Calculated properties

BiGa3Zn2Ba4Na (#187) by DFT (r2SCAN) -> cell volume 331.1 Å³, number of atoms in the cell 11
SnAuSb (#198) by DFT (r2SCAN) -> unit cell volume 299.5 Å³, number of atoms in the cell 12, volume per atom 24.96 Å³
RaF2 (Fm-3m) by DFT (r2SCAN) -> volume of the unit cell (12 atoms) 261.0 Å³
InMn4SrO7 (#36) by PBE+U -> conventional cell volume (Z = 4) 756.1 Å³